First-principles data

According to DFT (r2SCAN), Al₆FeGe₂ in No. 189 has a crystallographic density Dx of 4.24 g/cm^3, a signed distance to the hull of all other phases (positive above) of 81 meV per atom, an atomisation energy per atom of 3.80 eV/atom and an electronic density of states at the Fermi level N(EF) of 0.18 per eV per atom. According to DFT (r2SCAN), Zr₃Y₄O₁₂ in No. 2 has a crystallographic density Dx of 5.41 g/cm^3, a signed distance to the hull of all other phases (positive above) of -13 meV per atom and an atomisation energy per atom of 7.40 eV/atom. According to r²SCAN+rVV10, glassy Zn₂₃.₂In₉.₆Ga₇Sn₃.₉O₅₆.₁ (remark: a learned potential made the glass) has a dens. of 5.979 g/cm^3, a modulus of elasticity in tension of 104 GPa, an average cation coordination of 4.75, an average bond length of 2.026 Å and a formation energy of -1.70 eV/atom. At the r²SCAN+D4 level, Hf₄C₃F₂ in No. 164 shows a crystallographic density Dx of 11.12 g/cm^3, a signed distance to the hull of all other phases (positive above) of 68 meV per atom and an electronic density of states at the Fermi level N(EF) of 0.15 per eV per atom. At the DFT (r2SCAN) level, Au₂CoO₅ in No. 5 shows a crystallographic density Dx of 8.95 g/cm^3 and an atomisation energy per atom of 3.54 eV/atom. At the r²SCAN+rVV10 level, amorphous Si75La11Ba8K6 oxide (remark: a learned potential made the glass) shows a mass density ρm of 3.18 g/cm^3. According to DFT (r2SCAN), CaFeN4 in P-1 has a crystallographic density Dx of 3.67 g/cm^3 and an atomisation energy per atom of 4.52 eV/atom. At the DFT (r2SCAN) level, Al₉O₃N₇ in No. 160 shows a crystallographic density Dx of 3.39 g/cm^3, a signed distance to the hull of all other phases (positive above) of 76 meV per atom and an atomisation energy per atom of 5.91 eV/atom. In the lab, Al9O3N7 (27R, R-3m) shows a density of 3.26 g/cm³ (calculated from lattice parameters). According to r²SCAN+U+rVV10, NaCo₂(SO₃)₂(OH)·H₂O in No. 2 has a crystallographic density Dx of 3.20 g/cm^3. At the r²SCAN+rVV10 level, BiNi₂Mn in No. 194 shows a crystallographic density Dx of 10.43 g/cm^3, a signed distance to the hull of all other phases (positive above) of 189 meV per atom, an atomisation energy per atom of 3.94 eV/atom and an electronic density of states at the Fermi level N(EF) of 0.33 per eV per atom. At the r²SCAN+rVV10 level, Au₂BaSiSe₄ in No. 20 shows a crystallographic density Dx of 6.83 g/cm^3, a signed distance to the hull of all other phases (positive above) of 17 meV per atom and an atomisation energy per atom of 4.04 eV/atom. According to r²SCAN+rVV10, Na4Li2RhSb4 in P4/mnc has a crystallographic density Dx of 4.71 g/cm^3, a signed distance to the hull of all other phases (positive above) of 200 meV per atom, an atomisation energy per atom of 2.65 eV/atom and an electronic density of states at the Fermi level N(EF) of 0.32 per eV per atom. At the DFT (r2SCAN) level, L12 Co₃Ta in No. 221 shows a crystallographic density Dx of 12.54 g/cm^3 and an electronic density of states at the Fermi level N(EF) of 0.67 per eV per atom. Experimentally, it has a density of 12.25 g/cm³ (α, Cu3Au type, X-ray density, metastable phase, X-ray diffraction). According to DFT (r2SCAN), Co₅Sc in No. 191 has a crystallographic density Dx of 7.26 g/cm^3. According to DFT (r2SCAN), InMg₂B₂ in No. 187 has a crystallographic density Dx of 4.26 g/cm^3, a signed distance to the hull of all other phases (positive above) of 25 meV per atom, an atomisation energy per atom of 3.78 eV/atom and an electronic density of states at the Fermi level N(EF) of 0.15 per eV per atom. According to DFT (r2SCAN), TcAl in P4/nmm has a crystallographic density Dx of 7.42 g/cm^3, a signed distance to the hull of all other phases (positive above) of 33 meV per atom, an atomisation energy per atom of 5.39 eV/atom and an electronic density of states at the Fermi level N(EF) of 0.16 per eV per atom.